DFT results

NaAlI4 (I-4) by mBJ (remark: doubtful) → hole effective mass (harmonic mean over directions) 2.946 m₀
ScPt2Si2 (C2/m) by r2SCAN → real part of the dielectric constant at a wavelength of 633 nm 0.48, Im(ε) at 633 nm 15
CsK4CuO2Se (P4/mmm), +0.75% uniaxial strain along [001] by r2SCAN (remark: without LO-TO splitting) → highest optical phonon frequency at Γ 630 cm⁻¹
Ni$_{0.5}$Zn$_{0.5}$CO$_{3}$ (#167), substitutionally disordered alloy by HSE06 → calculated E$_{gap}$ 5.27 eV
La2GeTe (Pmmn) by r2SCAN+rVV10 → formation energy from the elements -1.48 eV/atom
non-crystalline SbTeS (atomic ratio Sb:Te:S = 49:32:19) by r2SCAN+rVV10 (remark: a learned potential made the glass) → harmonic phonon specific heat at 500 K 0.231 J g⁻¹ K⁻¹, harmonic phonon specific heat at 600 K 0.232 J g⁻¹ K⁻¹
Mg$_{2}$InAl (#139) by r2SCAN → spectral width of the hyperbolic regime 0.00 eV, average interband ε₂ between 800 and 2500 nm 15
SnGeO$_{4}$ (#109) by r2SCAN → Froehlich coupling parameter of the electron polaron 1.18, electron polaron binding energy 87 meV, electron effective mass including polaronic renormalisation 0.29 m₀, Frohlich coupling strength for holes 2.92, hole polaron stabilization energy 222 meV, polaron effective mass m$_{p}$* (holes) 2.7 m₀
HfZr2Ir (I-42m) by r2SCAN → calculated E$_{gap}$ 0.00 eV
filled skutterudite CaRu$_{4}$Sb$_{12}$ by r2SCAN → Ru–Sb nearest-neighbor distance 2.63 Å, Ca–Sb nearest-neighbor distance 3.52 Å
CsRh$_{2}$F$_{7}$ (#15) by r2SCAN → effective mass of electrons 4.10 m₀
Sc$_{2}$SiSe (#141) by r2SCAN → formation energy from the elements -1.32 eV/atom
CdIn$_{2}$Se$_{4}$ (#121), mobile holes (h⁺) by HSE06 with spin–orbit coupling → thermoelectric power (TEP) at 300 K with doping of 1e+18 per cubic centimetre 438 μV/K, thermoelectric power (TEP) at 300 K with doping of 1e+19 per cubic centimetre 260 μV/K, thermoelectric power (TEP) at 300 K with doping of 1e+20 per cubic centimetre 138 μV/K, thermoelectric power (TEP) at 300 K with doping of 1e+21 per cubic centimetre 49 μV/K
CsV$_{2}$MoO$_{8}$ (#2) by r2SCAN+U → average spin moment per Mo atom including induced moments 1 μB
GeSb$_{2}$Se$_{4}$ (#166), at 1.5 GPa by rVV10 → min. optical phonon freq. at Γ (imag. as negative) 28.04 cm⁻¹
(01-12) Au$_{2}$ZnAl$_{2}$ surface (#164) by r2SCAN → E$_{vac}$ − E$_{F}$ 4.38 eV